Computed values

With r²SCAN, we obtain for CuAu-ordered Ga2PAs a conventional cell volume (4 atoms) of 85.91 Å³.

Calculations on monoclinic Cu4CdCaO6 (P21/m) with SevenNet-l3i5 (machine-learned potential) yield a cell volume V of 303.4 Å³, a number of formula units Z of 2 and a volume per atom of 12.64 Å³.

Calculations on cubic Cd6Ru (Fm-3m) with PET-OMat-S (machine-learned potential) yield a cell volume of 595.6 Å³ and a number of formula units Z of 4.

Calculations on cubic Al4CdZnO8 (F-43m) with GGA-PBE yield a volume of the conventional unit cell of 579.5 Å³ and a number of formula units Z of 4.

Calculations on tetragonal Al2GaN3 (I4/mmm) with GGA-PBEsol yield a cell volume (Z = 2) of 104.1 Å³.

With GGA-PBE, we obtain for orthorhombic GaV3 (Cmmm) a cell volume of 110.6 Å³, a number of atoms in the cell of 8 and a volume per atom of 13.83 Å³.

Calculations on rhombohedral CNH6F (R3m) with LDA yield a cell volume V (hexagonal axes) of 206.6 Å³ and a number of formula units Z of 3.

Calculations on WCl3 (Pm-3m) with r2SCAN+U yield a unit-cell volume of 118.8 Å³, a number of atoms in the cell of 4 and a volume per atom of 29.71 Å³.